Simulation summary

## I2 Mg1, sheet, two layers, turned 180°, I over I
PET-MAD-S 1.6+D3(BJ) (machine-learned potential) results
binding energy per unit area between the two layers: 0.127 J/m²

## I1 P1 Pb1 Sr1, sheet, two layers, parallel, Pb over I
LDA results
binding energy per unit area between the two layers: 0.097 J/m²

## WSeTe, sheet, two layers, turned 180°, Te over W
PBE+D3(BJ) results
binding energy per unit area between the two layers: 0.595 J/m²

## Y2Te2Se, sheet, two layers, turned 180°, Te over Te
PET-OMAD-S+D3(BJ) (machine-learned potential) results
binding energy per unit area between the two layers: 0.436 J/m²